Computed values

[HSE06 with spin–orbit coupling] SrZrN2 (R-3m), holes: (S²σ/τ)_max at T = 600 K subject to abs(S) ≥ 100 μV/K = 25 ×10¹⁰ W/(m K² s)
[r²SCAN with spin–orbit coupling] MgCaSrAsP (Cmc2_1), holes: (S²σ/τ)_max at T = 300 K subject to abs(S) ≥ 100 μV/K = 4.8 ×10¹⁰ W/(m K² s)
[r²SCAN with spin–orbit coupling] Al2BaSe4 (Cccm), electrons: (S²σ/τ)_max at T = 300 K subject to abs(S) ≥ 100 μV/K = 3.5 ×10¹⁰ W/(m K² s)
[r²SCAN with spin–orbit coupling] DyTlS2 (R-3m), holes: highest power factor normalised by the relaxation time at 300 K = 2.9 ×10¹⁰ W/(m K² s), highest power factor normalised by the relaxation time at 600 K = 7.9 ×10¹⁰ W/(m K² s), highest power factor normalised by the relaxation time at 900 K = 15 ×10¹⁰ W/(m K² s)
[r²SCAN with spin–orbit coupling] Zn4B6O13 (I-43m), holes: highest power factor normalised by the relaxation time at 300 K = 22 ×10¹⁰ W/(m K² s), highest power factor normalised by the relaxation time at 600 K = 25 ×10¹⁰ W/(m K² s), highest power factor normalised by the relaxation time at 900 K = 24 ×10¹⁰ W/(m K² s)
[HSE06 with spin–orbit coupling] SnPdSe3 (C2/m), electrons: (S²σ/τ)_max at T = 600 K subject to abs(S) ≥ 100 μV/K = 17 ×10¹⁰ W/(m K² s)
[r²SCAN with spin–orbit coupling] Ca2GaGeP (P21/m), holes (remark: The undoped crystal's own electrons and holes change the coefficient by 10 μV/K or more up to 10¹⁹ per cm³ at 300 K, up to 10¹⁹ at 600 K and up to 10²⁰ at 900 K, and the second set's often at heavier doping and lower temperature too. Those values hang on the gap, and on giving electrons and holes the same relaxation time. r2SCAN usually makes a gap too narrow. HSE06 gives these bands a gap of 0.34 eV): (S²σ/τ)_max at T = 600 K subject to abs(S) ≥ 100 μV/K = 9.9 ×10¹⁰ W/(m K² s), (S²σ/τ)_max at T = 900 K subject to abs(S) ≥ 100 μV/K = 15 ×10¹⁰ W/(m K² s)
[HSE06 with spin–orbit coupling] As2Te3O11 (P-1), electrons: highest power factor normalised by the relaxation time at 300 K = 6.5 ×10¹⁰ W/(m K² s), highest power factor normalised by the relaxation time at 600 K = 13 ×10¹⁰ W/(m K² s), highest power factor normalised by the relaxation time at 900 K = 19 ×10¹⁰ W/(m K² s)